First-principles data

Compound & Symmetry & Case & Method & Remark & Result & lab value \\
\hline
LiTaO3 & P213 & - & HSE06 hybrid DFT & - & theoretical band gap 5.2 eV & LiTaO3 (R3c): band gap = 4.7 eV \\
Im-3m K(111) on R-3m CdCl2(0001) & - & - & r2SCAN+rVV10 with HSE06 band edges & this method failed a lab check: a barrier's change between two metals on one substrate & electron barrier -0.0369 eV; hole barrier 4.90 eV & - \\
InGa5P4As2 & P1 & - & r2SCAN meta-GGA & - & volume 22 Å³/atom & - \\
ZrV2B2 & I4/mmm & - & r2SCAN meta-GGA & - & resistivity at 300 K 12 μΩ cm & - \\
Ag2GeTe2S & Cmc21 & - & HSE06 hybrid DFT & - & formation energy -0.2 eV/atom & - \\
Zr5O2N5 & C2/m & - & r2SCAN meta-GGA & - & volume 12 Å³/atom & - \\
RbKAuAs(110) surface & Ama2 & 4.9 Å slab & DFT (PBEsol) & - & mean distance to the nearest neighbour 2.851 Å; distance between the film's outermost nuclei 4.660 Å; shortest distance between two atoms 2.396 Å & - \\
Be3Mn4Si3O12Se & P-43n & - & r2SCAN+U and HSE06 & - & electronic permittivity 3.05; ionic permittivity 3.74; refractive index 1.75; birefringence 0.000; reflectance below the gap 0.074; electronic polarisability 28.2 Å³ per formula unit & - \\
Ti3P & P42/n & - & r2SCAN meta-GGA & - & elastic constant (C16) -2.3 GPa & - \\
CaLa2Cu2O6 & I4/mmm & - & HSE06 hybrid DFT & - & electronic permittivity 4.83; refractive index 2.20; birefringence 0.130; reflectance below the gap 0.140; electronic polarisability 18.8 Å³ per formula unit & - \\
HfCrB4 & Pbam & - & r2SCAN meta-GGA & - & volume 9 Å³/atom & - \\
R-3 MgTiO3(0001) on P63/mmc Li3As(0001) & - & - & r2SCAN+rVV10 & - & work of separation 1.42 J/m²; shortest distance across 1.94 Å; interface dipole -0.644 eV & - \\